First-principles data

Crystal; Symmetry; Functional; Remark; Result
CsSbAs; I-4; r2SCAN+rVV10; -; "cell volume 1026 Å³; number of atoms in the cell 24"
Nb3Mo2CrC2N4; Cm, no. 8; r2SCAN+rVV10; -; "cell volume 246.3 Å³; number of formula units Z 2"
LaAu2; P6/mmm, no. 191; PET-OMAD-S (machine-learned potential); doubtful: it relaxed to a cell whose proportions differ from the given one's by over 8%; "cell volume 68.78 Å³; number of atoms in the cell 3"
GaSiP; R3m; r2SCAN meta-GGA; -; "cell volume (hexagonal axes, 18 atoms) 363.2 Å³; volume per atom 20.18 Å³"
Li2MgCdHfO5; Cm, no. 8; r2SCAN meta-GGA; -; "cell volume (Z = 6) 624.0 Å³; volume per atom 10.40 Å³"
LiAuBi2Se4; P2/m; r2SCAN meta-GGA; -; "cell volume (8 atoms) 197.0 Å³; volume per atom 24.63 Å³"
Mg2B3; C2/m, no. 12; HSE06 hybrid DFT; doubtful: it relaxed to a cell whose proportions differ from the given one's by over 8%; cell volume (10 atoms) 135.7 Å³
alpha-iron; -; DFT (PBEsol); -; "cell volume 21.68 Å³; number of atoms in the cell 2"
Nb2S5; I4/mmm, no. 139; r2SCAN meta-GGA; -; "cell volume (Z = 2) 479.4 Å³; volume per atom 34.24 Å³"
KN3H; P1, no. 1; HSE06 hybrid DFT; -; "cell volume (40 atoms) 701.2 Å³; volume per atom 17.53 Å³"
Ag5Sn; R32, no. 155; AM05; -; "cell volume (hexagonal axes, 18 atoms) 316.7 Å³; volume per atom 17.60 Å³"
Sr2ScTaO6; P4/mmm, no. 123; MACE-MPA-0 (machine-learned potential); -; "cell volume (Z = 1) 136.6 Å³; volume per atom 13.66 Å³"
LaZnSbN; R3m, no. 160; SOGGA; -; cell volume (hexagonal axes, Z = 3) 265.2 Å³
PaPdGa4Ge; P4/mmm, no. 123; r2SCAN meta-GGA; -; cell volume (7 atoms) 128.9 Å³
Er2UPt9; P4/mmm, no. 123; r2SCAN meta-GGA; -; "cell volume 205.6 Å³; number of formula units Z 1; volume per atom 17.13 Å³"
Ba3GaO4F; I4/mcm, no. 140; HSE06 hybrid DFT; -; "cell volume (36 atoms) 612.2 Å³; volume per atom 17.00 Å³"
NaTlSr2Br6; R3, no. 146; r2SCAN+rVV10; -; "cell volume (hexagonal axes) 1074 Å³; number of formula units Z 3"
scheelite calcium tungstate; -; HSEsol; -; cell volume (Z = 4) 303.4 Å³
HfSnW2N4O4; Cm, no. 8; PET-OMat-S (machine-learned potential); -; "cell volume 339.8 Å³; number of atoms in the cell 24"
Ga2Cd3SnO8; Cm; SevenNet-0 (machine-learned potential); -; cell volume (28 atoms) 372.2 Å³
LaScPt2Zn; I-4m2, no. 119; DFT (PBEsol); -; cell volume (10 atoms) 202.6 Å³
KLiSnTe2; C2/m, no. 12; r2SCAN+rVV10; -; "cell volume 664.2 Å³; number of atoms in the cell 20"
alpha-cristobalite SiO2; P41212; DFT (PBEsol); -; cell volume (12 atoms) 177.7 Å³
delafossite PrCuO2; -; r2SCAN meta-GGA; -; "cell volume (hexagonal axes, 12 atoms) 212.3 Å³; volume per atom 17.69 Å³"
Li2Ti3TaO8; P4332; r2SCAN meta-GGA; -; "cell volume (56 atoms) 608.6 Å³; volume per atom 10.87 Å³"
MgZr16As15; Im-3m; r2SCAN meta-GGA; -; "cell volume 1310 Å³; number of formula units Z 2; volume per atom 20.47 Å³"
Hf2CoPd; C2/m, no. 12; r2SCAN meta-GGA; -; cell volume (Z = 4) 272.6 Å³
Nb3AlC2; P-3m1, no. 164; DFT-LDA; -; "cell volume (72 atoms) 922.3 Å³; volume per atom 12.81 Å³"
3R-niobium diselenide; -; rev-vdW-DF2; -; cell volume (hexagonal axes, Z = 3) 196.1 Å³
LiPS4; C2/m, no. 12; r2SCAN meta-GGA; -; cell volume (Z = 4) 594.5 Å³
MgPb4S4Se; C2/m, no. 12; PET-OMAD-S (machine-learned potential); -; "cell volume 492.8 Å³; number of atoms in the cell 20"
CSe; P213, no. 198; PBEsol+D3; -; cell volume (Z = 4) 132.7 Å³